Computed values

Calculations on tetragonal ordered Pd2Ge0.5Si0.5 (space group P4mm) (using the Ni4GeSi cell parameters) with r²SCAN+rVV10 yield a density of states within about 0.2 eV of the Fermi level of 0.107 states/eV per atom.
As measured, Cu2GeS3 (Cc) has a formation enthalpy of -226 kJ/mol (298 K, EMF). With TM, we obtain for orthorhombic Cu2GeS3 (space group Imm2) (remark: doubtful: it includes the strain energy of another functional's geometry) a formation energy of -0.3 eV/atom.
With vdW-DF2, we obtain for tetragonal Be2CuAlTe4 (space group I-42m) (at p = 4.5 GPa) a lowest optical phonon at the zone centre (negative if imaginary) of 73.26 cm⁻¹.
Calculations on TiRh3 (space group Pm-3m) with DFT (r2SCAN) yield a states at the Fermi level per eV per atom of its element (Ti 3d) of 0.79 and a states at the Fermi level per eV per atom of its element (Rh 4d) of 0.64.
With r²SCAN+rVV10, we obtain for a-Ge24As30Te26Se20 (at.%) (remark: a learned potential made the glass) an electronic dielectric constant of 12.5 and a static dielectric constant of 17.5.
Calculations on Y2B3C2 (space group Cmmm) with DFT (r2SCAN) yield a resistivity times mean free path along worst axis of 17.5 ×10⁻¹⁶ Ω m².
Calculations on a largely disordered AlHf gate electrode on ZrO2, interfacial oxygen 7 nm⁻² with r²SCAN with HSE06 band edges (remark: a learned potential made the glass; doubtful) yield a hole barrier of 4.29 eV.
With r²SCAN+rVV10 shifted to the HSE06 gap, we obtain for monoclinic KLiNpCl5 (space group C2/c) a refractive index at long wavelengths of 1.64, an electronic permittivity of 2.70, a refractive index at 589 nm of 1.66, a birefringence at long wavelengths of 0.019, a birefringence at 589 nm of 0.021 and a Abbe number of 39.
With DFT (LDA), we obtain for neutral oxygen at an interstitial site in orthorhombic Cu2In (space group Cmcm) (supercell of 36 atoms, under copper-rich conditions) (remark: doubtful: it includes the strain energy of another functional's geometry) a formation energy of -1.5 eV.
With DFT (r2SCAN), we obtain for PdSi64 (space group P-43m) a bulk over shear modulus of 1.53, a longitudinal sound speed of 8.64 km/s, a transverse sound speed of 5.11 km/s, a mean sound speed of 5.66 km/s, a Debye temperature of 621 K and a minimum lattice thermal conductivity of 1.4 W/(m K).
Calculations on rhombohedral Rb2GaVF6 (space group R-3m) with r²SCAN+U yield an energy above hull of 118 meV/atom and a density of 3.94 g/cm³.
Calculations on rhombohedral Na4PaPu3S8 (space group R-3m) with DFT (r2SCAN) yield a states at the Fermi level per eV per atom of its element (Pa 6d) of 0.18, a states at the Fermi level per eV per atom of its element (Pa 5f) of 1.12, a states at the Fermi level per eV per atom of its element (Pu 6d) of 0.23, a states at the Fermi level per eV per atom of its element (Pu 5f) of 2.60 and a states at the Fermi level per eV per atom of its element (S 3p) of 0.022.
With r²SCAN+rVV10 with HSE06 band edges, we obtain for Sb2S3(100) on an AgInSe2(101) substrate a valence offset (film less substrate) of -0.252 eV and a conduction offset (film less substrate) of 0.650 eV.
Calculations on Rb4Be3O5 (space group C2/c) with DFT (r2SCAN) yield an energy above hull of 0.0 meV/atom, a cohesive energy of 4.54 eV/atom and a density of 3.80 g/cm³.
Calculations on triclinic MgV2O2F6 (space group P1) with r²SCAN+U yield an energy above hull of 63 meV/atom and a density of 3.01 g/cm³.
Calculations on hexagonal YCuPb (space group P63mc) with HSE06+SOC yield a undoped Seebeck coefficient (300 K) of -15 μV/K, a undoped Seebeck coefficient (600 K) of -27 μV/K and a undoped Seebeck coefficient (900 K) of -34 μV/K.
With DFT (r2SCAN), we obtain for tetragonal Nb5Pd4As4 (space group I4/m) a field gradient Vzz (As) of 3.01 ×10²¹ V/m², a field gradient's asymmetry (As) of 0.35, a quadrupole coupling size (As) of 22.6 MHz and a highest NQR line (As) of 11.5 MHz.
With r²SCAN+rVV10, we obtain for monoclinic C16H12N2O (space group P21) an energy above hull of 203 meV/atom, a cohesive energy of 5.32 eV/atom and a density of 1.51 g/cm³.
Calculations on Cu2O(SeO3)2 (space group Pba2) with r²SCAN+rVV10 yield an elastic constant (C11) of 93.7 GPa, an elastic constant (C12) of 39.5 GPa, an elastic constant (C13) of 6.9 GPa, an elastic constant (C22) of 188 GPa, an elastic constant (C23) of 40.0 GPa and an elastic constant (C33) of 51.8 GPa.
Calculations on trigonal RbKNbF6 (space group P-31c) with DFT (r2SCAN) yield a field gradient Vzz (F) of 4.62 ×10²¹ V/m² and a field gradient's asymmetry (F) of 0.60.
Calculations on triclinic CoAu2Te5 (space group P-1) with r²SCAN+rVV10 yield a formation energy of -0.1 eV/atom.
With DFT (r2SCAN), we obtain for rhombohedral Al4C3 (under biaxial strain of -0.75% in the (11-20) plane) an energy relative to the unstrained cell of 1.588 meV/atom and a mean in-plane stress, positive in tension of -2.941 GPa.
With r²SCAN+rVV10, we obtain for K3La2PaSe6 (space group C2/m) a volume of 31 Å³/atom.
Calculations on a random alloy of Nb0.75Hf0.25B2 (space group P6/mmm) with DFT (r2SCAN) yield a volume of 9 Å³/atom.